{"formula": "RuTe2 (pyrite, Pa-3, 12 atoms per cell)", "source": "measured", "cell volume [Å³]": 261}
{"formula": "YbZn (CsCl type, Pm-3m, 2 atoms per cell, 298 K)", "source": "measured", "cell volume [Å³]": 48}
{"formula": "Fe2TiO4 (ulvöspinel, Fd-3m, Z = 8)", "source": "measured", "cell volume [Å³]": 608}
{"formula": "C60 (rhombohedral 2D polymer, R-3m, hexagonal axes, Z = 3, single crystal, polymerized at 5 GPa, 500 C, single-crystal X-ray diffraction)", "source": "measured", "cell volume [Å³]": 1790}